Calculated properties

Compound	Symmetry	Theory	Phonon entropy at 50 K [J/(mol K)]	Phonon entropy at 100 K [J/(mol K)]	Phonon entropy at 200 K [J/(mol K)]	Phonon entropy at 298 K [J/(mol K)]	Phonon entropy at 600 K [J/(mol K)]	Phonon entropy at 1000 K [J/(mol K)]	lab value
Al2CuAgS4	No. 121	r2SCAN meta-GGA	29.6	77.6	164.0	229.6	359.2	458.4	-
BiSr3O3Cl3	No. 62	r2SCAN meta-GGA	43	120	242	327	491	616	-
DyNiSO7H3	No. 62	r2SCAN+U	16	52	127	195	355	494	-
Al2Rb2Sb3	No. 12	r2SCAN+rVV10	58.1	132.3	233.1	298.2	417.2	506.1	-
PtPdS2	No. 53	r2SCAN meta-GGA	12.4	36.0	78.4	111.2	175.6	225.6	-
Al4Fe3Mn	No. 123	r2SCAN meta-GGA	6.4	40.0	122.4	188.0	318.4	418.4	-
GeSe2	No. 43	r2SCAN+rVV10	22.2	48.9	89.1	116.1	166.5	204.3	GeSe2 (phase not stated): standard entropy = 112.6 J/(mol K) (298.15 K)
Zr2O(AsO4)2	C2/m	r2SCAN meta-GGA	17	64	162	247	434	589	-